DFT results

monoclinic CuF<sub>5</sub>Sc in C2/c, 300 K by r²SCAN => cutoff frequency for 50% of the phonon heat transport 81 cm^-1, cutoff frequency for 90% of the phonon heat transport 342 cm^-1